Computed values

TlMnFeS3 (thallium manganese iron sulfide) in Pmm2, orthorhombic; r²SCAN; cell volume V 135.0 Å³; number of formula units Z 1
intermetallic Co4Pt5Zn in P4/mmm, tetragonal; PBEsol; cell volume V 131.7 Å³; number of formula units Z 1
Na3Ag2AuS3 (sodium silver gold sulfide) in Fddd, orthorhombic; r2SCANh; cell volume V 3316 Å³; number of atoms in the cell 144
HfVO4 in R-3m; PET-OMat-S (machine-learned potential); cell volume V (hexagonal axes, Z = 3) 181.7 Å³
LaAlB4 (lanthanum aluminum boride) in Pbam, orthorhombic; r²SCAN; cell volume V 272.4 Å³; number of formula units Z 4
NaTaO3 (sodium tantalate) in R-3c, rhombohedral; r2SCANh; cell volume V (hexagonal axes, 30 atoms) 352.2 Å³; volume per atom 11.74 Å³
Ba1 Nb1 O7 Sr1 Ta1 in P1, triclinic; MACE-MPA-0+D3(BJ) (machine-learned potential) (remark: doubtful: it relaxed to a cell whose proportions differ from the given one's by over 8%); cell volume V 213.9 Å³; number of formula units Z 1; volume per atom 19.45 Å³
NiGaAs in P4/nmm; PBEsol; cell volume V 89.82 Å³; number of formula units Z 2
intermetallic Ti2CuAl2 in I4mm, tetragonal; r²SCAN; cell volume V (Z = 2) 149.8 Å³
NaEuHfWO6 in F-43m; SevenNet-0 (machine-learned potential); cell volume V (Z = 4) 535.4 Å³
CuHg2AlS4 (copper mercury aluminum sulfide) in I-42m, tetragonal; LDA; cell volume V 334.1 Å³; number of formula units Z 2
intermetallic TaMo4 in Fmmm, orthorhombic; EAM (force field); cell volume V 320.3 Å³; number of formula units Z 4